Co78Zr15B7 amorphous alloy was studied in r2SCAN meta-GGA (remark: a learned potential made the glass; this method failed its lab check), where its κ_ph at room temperature equals 0.79 W/(m·K).